Within PET-OMat-S (machine-learned potential), ordered Cd$_{0.8}$Zn$_{0.2}$Se (I$\bar{4}$) is found to have a unit-cell volume (20 atoms) of 570.5 Å³.
K2Sc2Bi2Se (I4/mmm) was studied in r2SCAN+rVV10, where its unit-cell volume (14 atoms) equals 457.2 Å³.
GaWCN (P3m1) was studied in OFR2, where its unit-cell volume (4 atoms) equals 48.80 Å³ and its volume per atom equals 12.20 Å³.
Within r²SCAN, Ga$_2$O$_6$Sn$_7$ (C2/m) is found to have a unit-cell volume of 549.2 Å³, a number of formula units Z of 2 and a volume per atom of 18.31 Å³.